{"compound": "CaReBr6 (calcium rhenium bromide)", "space_group": "R-3", "method": "r2SCAN+rVV10", "mean-field transition temperature T_MF [K]": 28, "paramagnetic Curie–Weiss temperature [K]": -83}